Calculated properties

formula; space group; system; functional; result
ordered In0.5Al1.5O3; R-3, no. 148; -; PET-MAD-S 1.6 (machine-learned potential); "C44 80.55 GPa; ν (Hill average) 0.254; vL (polycrystal) 8.487 km/s; transverse sound velocity vt of the polycrystalline aggregate 4.877 km/s; Debye characteristic temperature from elastic data 747.5 K"
C2H3N3O5SZn2; Pnma, no. 62; -; r2SCAN+rVV10; "shear modulus 21.1 GPa; Young's modulus (Y) 56.2 GPa; Poisson ratio (ν) 0.33; density ρ 3.07 g/cm^3; hydrostatic bulk modulus 54.0 GPa; universal anisotropy factor AU 0.92"
Ca4AsI5; C2/m, no. 12; -; r2SCAN+rVV10 shifted to the HSE06 gap; "index of refraction at 589 nm almost perpendicular to the ab-plane 2.21; refractive index at 589 nm in a direction 5° from the a axis 2.23; index of refraction for b-polarized light (589 nm) 2.25"
TiFeSb; F-43m; (100) surface, ending in half a plane of Fe over TiSb; r2SCAN meta-GGA; specific surface energy 1.60 J m-2